{"formula": "rhombohedral SrLa3Rh8", "sg": "R3m", "xc": "r2SCAN", "energy above hull [meV/atom]": 0.0, "cohesive energy [eV/atom]": 5.38, "states at Fermi level [per eV per atom]": 0.60, "unenhanced Sommerfeld coefficient [mJ/(mol K²)]": 16.8, "density [g/cm³]": 9.81}
{"formula": "monoclinic Sr2LaNi4Ga2", "sg": "C2/m", "xc": "r2SCAN", "energy above hull [meV/atom]": 68, "cohesive energy [eV/atom]": 3.85, "states at Fermi level [per eV per atom]": 0.59, "unenhanced Sommerfeld coefficient [mJ/(mol K²)]": 12.51, "density [g/cm³]": 6.17}
{"formula": "Ti3MnPd4", "sg": "P4/mmm", "xc": "r2SCAN", "energy above hull [meV/atom]": 38, "cohesive energy [eV/atom]": 4.72, "states at Fermi level [per eV per atom]": 0.83, "unenhanced Sommerfeld coefficient [mJ/(mol K²)]": 15.60, "density [g/cm³]": 8.48}
{"formula": "BaAsF5", "sg": "P-1", "xc": "r2SCAN", "isochoric heat capacity (50 K) [J/(mol K)]": 45.5, "isochoric heat capacity (100 K) [J/(mol K)]": 91.0, "isochoric heat capacity (200 K) [J/(mol K)]": 135.1, "isochoric heat capacity (298 K) [J/(mol K)]": 153.3, "isochoric heat capacity (600 K) [J/(mol K)]": 168.7, "isochoric heat capacity (1000 K) [J/(mol K)]": 172.2}
{"formula": "olivine LiMgAsO4", "xc": "r2SCAN", "vibrational entropy (50 K) [J/(mol K)]": 4.9, "vibrational entropy (100 K) [J/(mol K)]": 23.1, "vibrational entropy (200 K) [J/(mol K)]": 72.8, "vibrational entropy (298 K) [J/(mol K)]": 117.6, "vibrational entropy (600 K) [J/(mol K)]": 218.4, "vibrational entropy (1000 K) [J/(mol K)]": 302.4}
{"formula": "Na2C3O2", "sg": "C2/c", "xc": "r2SCAN", "isochoric heat capacity (50 K) [J/(mol K)]": 25.2, "isochoric heat capacity (100 K) [J/(mol K)]": 67.9, "isochoric heat capacity (200 K) [J/(mol K)]": 105.0, "isochoric heat capacity (298 K) [J/(mol K)]": 121.8, "isochoric heat capacity (600 K) [J/(mol K)]": 147.7, "isochoric heat capacity (1000 K) [J/(mol K)]": 161.7}
{"formula": "monoclinic Pr2Nd2NCl5", "sg": "C2/m", "xc": "r2SCAN+rVV10", "energy above hull [meV/atom]": 1, "states at Fermi level [per eV per atom]": 0.03, "unenhanced Sommerfeld coefficient [mJ/(mol K²)]": 0.8, "density [g/cm³]": 5.06}
{"formula": "orthorhombic Ca3Au4Ge4", "sg": "Immm", "xc": "r2SCAN", "energy above hull [meV/atom]": 49, "cohesive energy [eV/atom]": 3.83, "states at Fermi level [per eV per atom]": 0.42, "unenhanced Sommerfeld coefficient [mJ/(mol K²)]": 10.8, "density [g/cm³]": 8.35, "formation energy with spin-orbit coupling [eV/atom]": -0.624}
{"formula": "monoclinic InAl2P2As", "sg": "Cm", "xc": "PBEsol", "lowest optical phonon at the zone centre (negative if imaginary) [cm⁻¹]": 77.29, "mean electronic relative permittivity": 9.603, "mean linear thermal expansion coefficient at 300 K [10⁻⁶/K]": 3.287, "mean Grüneisen parameter at 300 K": 0.468, "heat capacity at constant pressure at 300 K [J/(mol K)]": 130.80, "entropy at 298.15 K [J/(mol K)]": 164.40}
{"formula": "K2Ge(IO3)6", "sg": "R-3", "xc": "r2SCAN", "vibrational entropy (50 K) [J/(mol K)]": 68, "vibrational entropy (100 K) [J/(mol K)]": 200, "vibrational entropy (200 K) [J/(mol K)]": 446, "vibrational entropy (298 K) [J/(mol K)]": 637, "vibrational entropy (600 K) [J/(mol K)]": 1042, "vibrational entropy (1000 K) [J/(mol K)]": 1369}
{"formula": "tetragonal Hf3TaRu4", "sg": "P4/mmm", "xc": "r2SCAN", "energy above hull [meV/atom]": 22, "cohesive energy [eV/atom]": 7.26, "states at Fermi level [per eV per atom]": 0.45, "unenhanced Sommerfeld coefficient [mJ/(mol K²)]": 8.40, "density [g/cm³]": 14.07, "formation energy with spin-orbit coupling [eV/atom]": -0.744}
{"formula": "ZB InAs", "lab value": "standard entropy = 75.7 J/(mol K) (single crystal, 298 K)", "xc": "r2SCAN+rVV10, harmonic", "ratio of the lowest phonon gap's upper edge to its lower (1 if there is no gap) by r2SCAN": 1.08, "zero-point energy by r2SCAN [meV per atom]": 27.3, "vibrational entropy at 298 K by r2SCAN [J/(mol K)]": 76.8}